{"formula": "PtN2O2", "sg": "R-3m", "case": "under 2 GPa pressure", "xc": "HSE06+BSE", "lowest bright exciton energy [eV]": 3.333, "refractive index at λ = 589 nm from the Bethe–Salpeter equation": 2.449}
{"formula": "SrB2PtO6", "sg": "R-3", "case": "-3.6% biaxial strain in (0001), no Poisson relaxation", "xc": "HSE06+BSE", "lowest bright exciton energy [eV]": 3.981}